First-principles data

SnZnF4 (Cmc21, #36) by a learned potential, harmonic, on a structure that the potential relaxed and DFT didn't → ω_upper/ω_lower of the lowest phonon gap (MLIP, 1 if none) 1, zero-point energy from a machine-learned potential 42.0 meV atom⁻¹, vibrational entropy at 298 K from a machine-learning potential 174.6 J/(mol K)
ZrMgBi2O6 (R3, #146) by r2SCAN meta-GGA → vib. entropy (50 K) 26 J/(mol K), vib. entropy (100 K) 72 J/(mol K), vib. entropy (200 K) 163 J/(mol K), vib. entropy (298 K) 237 J/(mol K), vib. entropy (600 K) 393 J/(mol K), vib. entropy (1000 K) 516 J/(mol K)
Zn3CuPt12 (P4/mmm, #123) by r2SCAN meta-GGA → convex hull distance ΔE_hull 0.0 meV atom⁻¹, cohesive energy 5.09 eV atom⁻¹, density of states at the Fermi level 0.80 per eV per atom, γ_bare 30.2 mJ/(mol K²), volumetric mass density 18.37 g cm⁻³, formation enthalpy with spin-orbit coupling -0.288 eV atom⁻¹
VCuLi2Se2S2 (Cmm2, #35) by r2SCAN, harmonic, at constant volume → Cv (r2SCAN, harmonic, T = 298 K) 176.0 J/(mol K)
Co2La3Si2 (Pbcm, #57) by r2SCAN meta-GGA → convex hull distance ΔE_hull 90 meV atom⁻¹, cohesive energy 4.83 eV atom⁻¹, density of states at the Fermi level 0.70 per eV per atom, γ_bare 11.48 mJ/(mol K²), volumetric mass density 6.66 g cm⁻³
Sn4Ni3MgSr2 (P-4m2, #115) by r2SCAN meta-GGA → convex hull distance ΔE_hull 75 meV atom⁻¹, cohesive energy 3.62 eV atom⁻¹, density of states at the Fermi level 0.51 per eV per atom, γ_bare 11.9 mJ/(mol K²), volumetric mass density 6.39 g cm⁻³, formation enthalpy with spin-orbit coupling -0.395 eV atom⁻¹
Ir2CoMo (Ama2, #40) by r2SCAN meta-GGA → convex hull distance ΔE_hull 53 meV atom⁻¹, cohesive energy 6.37 eV atom⁻¹, density of states at the Fermi level 0.52 per eV per atom, γ_bare 4.88 mJ/(mol K²), volumetric mass density 16.39 g cm⁻³, formation enthalpy with spin-orbit coupling -0.220 eV atom⁻¹
CrTiZr4N6 (C2/m, #12) by PBEsol+DMFT → γel 32.22 mJ/(mol K²)
Sr2CaPd3Sb4 (P-4m2) by r2SCAN+rVV10 → convex hull distance ΔE_hull 89 meV atom⁻¹, cohesive energy 3.92 eV atom⁻¹, density of states at the Fermi level 0.47 per eV per atom, γ_bare 11.1 mJ/(mol K²), volumetric mass density 6.72 g cm⁻³, formation enthalpy with spin-orbit coupling -0.858 eV atom⁻¹
amorphous Sb28Si27Se35Te10 by r2SCAN+rVV10 (remark: a learned potential made the glass) → phonon entropy at room temperature 4.62 k_B per atom, phonon zero-point energy 32.8 meV atom⁻¹
RbCdS2O8 (P-3, #147) by r2SCAN meta-GGA → convex hull distance ΔE_hull 82 meV atom⁻¹, cohesive energy 4.05 eV atom⁻¹, density of states at the Fermi level 0.68 per eV per atom, γ_bare 19.3 mJ/(mol K²), volumetric mass density 3.52 g cm⁻³
WMo3 (Immm) by PBEsol+DMFT → γel 5.460 mJ/(mol K²)
Ti4AgIn (Cmmm) by r2SCAN meta-GGA → convex hull distance ΔE_hull 6 meV atom⁻¹, cohesive energy 4.14 eV atom⁻¹, density of states at the Fermi level 0.58 per eV per atom, γ_bare 8.16 mJ/(mol K²), volumetric mass density 6.45 g cm⁻³
SnIrAs (P21/c, #14) by r2SCAN meta-GGA → convex hull distance ΔE_hull 81 meV atom⁻¹, cohesive energy 4.76 eV atom⁻¹, density of states at the Fermi level 0.38 per eV per atom, γ_bare 2.70 mJ/(mol K²), volumetric mass density 10.53 g cm⁻³, formation enthalpy with spin-orbit coupling -0.335 eV atom⁻¹
marcasite RhN2 by PBEsol+DMFT → γel 5.388 mJ/(mol K²)
IrNb3S8 (C2/m) by r2SCAN+rVV10 → convex hull distance ΔE_hull 101 meV atom⁻¹, cohesive energy 5.34 eV atom⁻¹, density of states at the Fermi level 0.26 per eV per atom, γ_bare 7.4 mJ/(mol K²), volumetric mass density 5.23 g cm⁻³, formation enthalpy with spin-orbit coupling -0.966 eV atom⁻¹